Calculated properties

monoclinic CuWO4 (P2/c) was studied in a test of r²SCAN+U's magnetic order (no splitting calculated) (remark: not an altermagnet), where its average altermagnetic spin splitting (HSE06) equals 0.000 eV. V3O4 (I41/amd) was studied in a study of an altermagnet's splitting in HSE06 (with r²SCAN's k-mesh correction) (remark: from a coarse k-mesh), where its average altermagnetic spin splitting (HSE06) equals 0.062 eV. monoclinic SrCuCoF7 (C2/c) was studied in HSE06, where its average altermagnetic spin splitting (HSE06) equals 0.088 eV. Within a test of r²SCAN's magnetic order (no splitting calculated), rhombohedral GdCuO2 (R-3m) (remark: not an altermagnet) is found to have an average altermagnetic spin splitting (HSE06) of 0.000 eV. SrN (C2/m) was studied in a test of r²SCAN's magnetic order (no splitting calculated) (remark: not an altermagnet), where its average altermagnetic spin splitting (HSE06) equals 0.000 eV.